Computed values

| compound | space group | theory | remark | result |
|---|---|---|---|---|
| Pd2Pt4In2B | I4/mmm | DFT-r2SCAN | - | volume of the conventional unit cell 276.3 Å³; number of atoms in the cell 18; volume per atom 15.35 Å³ |
| α-diantimony tritelluride | - | rev-vdW-DF2 | - | volume of the conventional unit cell (hexagonal axes, Z = 3) 491.4 Å³; volume per atom 32.76 Å³ |
| AlGaNAs | Pmm2 | DFT-PBEsol | - | volume of the conventional unit cell 64.01 Å³; number of formula units Z 1; volume per atom 16.00 Å³ |
| WVO4 | Cmmm | PET-OMat-S (machine-learned potential) | doubtful: it relaxed to a cell whose proportions differ from the given one's by over 8% | volume of the conventional unit cell 137.7 Å³; number of atoms in the cell 12 |